DFT results

| Crystal | Space group | Theory | Unit cell volume (hexagonal axes) [Å³] | Number of formula units Z |
|---|---|---|---|---|
| gallium aluminum oxide Ga₃AlO₆ | R3, rhombohedral | MACE-MPA-0 (machine-learned potential) | 289.0 | 3 |